KLaPuBr₆ (No. 163)
functional: r2SCAN+U
E_VBM − E_VBM(opposite spin): 4.01 eV
absolute difference between majority- and minority-spin CBM energies: 0.07 eV

zircon-type ScAsO₄ (No. 141), Scᵢ center
functional: r2SCAN with HSE06 band edges
ZPL energy for hole capture by the -1 charge state: 4.13 eV
relaxation energy E_rel (hole capture, initial charge -1): 1.78 eV
mean phonon energy ħω for hole capture at q = -1: 31 meV
classical hole capture barrier from the configuration coordinate diagram (initial charge -1): 0.78 eV
vertical emission energy for radiative hole capture by the -1 state: 2.35 eV
PL FWHM (300 K, hole capture, initial charge -1): 0.75 eV

C₁₄H₈CuN₈ (No. 9)
functional: r2SCAN+rVV10
elastic stiffness constant C11: 29.0 GPa
elastic stiffness constant C12: 16.6 GPa
elastic stiffness constant C13: 12.7 GPa
elastic stiffness constant C22: 26.1 GPa
elastic stiffness constant C23: 12.5 GPa
elastic stiffness constant C33: 16.7 GPa

Ba₂GeBi₅ (No. 107), neutral V_Ge center, 32-atom cell
functional: GGA-PBEsol
electronic density of states near the Fermi level (within about 0.4 eV): 0.515 states/eV per atom

FePtNi2B2 (Fmm2)
functional: PET-OMat-S (machine-learned potential)
atomic volume: 9.8 A^3/atom

Sc₃GaN (No. 221)
functional: anisotropic Eliashberg theory in r2SCAN
Tc (anisotropic Eliashberg, r2SCAN, any SOC correction included): 0.0 K

Bi2MgS4 (C2/m), electrons
functional: r2SCAN + SOC
thermopower at 600 K for a doping level of 1e+18 cm⁻³: -616 uV/K
thermopower at 600 K for a doping level of 1e+19 cm⁻³: -418 uV/K
thermopower at 600 K for a doping level of 1e+20 cm⁻³: -219 uV/K
thermopower at 600 K for a doping level of 1e+21 cm⁻³: -48 uV/K

HfTi₃O₈ (No. 2)
functional: r²SCAN
frequency ω of the strongest infrared-active mode: 372 cm-1
maximum IR mode intensity: 3286 km/mol
total intensity of the IR-active modes: 18612 km/mol
highest polar longitudinal optical phonon frequency: 842 cm-1